Calculated properties

BrC9ClMg10N18 [P2/m] by r²SCAN+rVV10 -> energy barrier for interlayer sliding 1.28 meV Å⁻²
layered perovskite F4K2Ni by LDA (remark: not the ground state) -> highest spin magnetic moment among all atomic sites 1.572 μ_B [measured: ordered moment = 2 μB (F4K2Ni type, for Ni)]
Na6O(SO4)2 [Fm-3m] by r²SCAN+rVV10 -> incompressibility 52 GPa
MnNa2Pa2Se6 [C2/m] by r²SCAN+rVV10 -> atomic volume 27.1 Å³ per atom
F5HPb [C2/c] by r²SCAN+rVV10 -> energy spacing of the two uppermost valence bands 0.00 eV
Bi2FGdO4 [P4/mmm] by r²SCAN -> magnitude of e²qQ/h at the Bi site 313 MHz, Bi NQR frequency ν_NQR (highest line) 52.2 MHz, O-site Vzz -7.01 ×10²¹ V/m², EFG asymmetry parameter η at the O site 0.88, magnitude of e²qQ/h at the O site 4.34 MHz, O NQR frequency ν_NQR (highest line) 1.17 MHz
F12IRb6 [R-3] by r²SCAN -> width of the fully spin-polarized energy window below the VBM 0.42 eV, spin splitting between the conduction band edges 4.02 eV
C9H8N2O7S [P-1] by r²SCAN+rVV10 -> theoretical direct gap Eg^dir 2.11 eV
Fm-3m CaF2(110) on Fd-3m La2Hf2O7(110) by r²SCAN+rVV10 -> work of separation 1.10 J m⁻², closest atomic contact across the interface 2.25 Å, interface dipole -0.26 eV
BiKLiTl [R3m] by HSE06 -> theoretical Eg 0.29 eV
La4MgSc [P4/mmm] by r²SCAN -> shear modulus of elasticity 18.6 GPa, Young's modulus 45.5 GPa, Poisson's ratio 0.23, theoretical density 5.16 g/cc, hydrostatic bulk modulus 27.4 GPa, universal anisotropy 3.1
CsRbPbSe2 [C2/m] by r²SCAN+rVV10 -> 5p orbital population per Cs atom (occupied states) 6.0, barycentre of the filled part of the Cs 5p band referenced to the valence band edge Ev -8.41 eV, 4p orbital population per Rb atom (occupied states) 6.0, barycentre of the filled part of the Rb 4p band referenced to the valence band edge Ev -10.96 eV, 6s orbital population per Pb atom (occupied states) 1.8, barycentre of the filled part of the Pb 6s band referenced to the valence band edge Ev -7.39 eV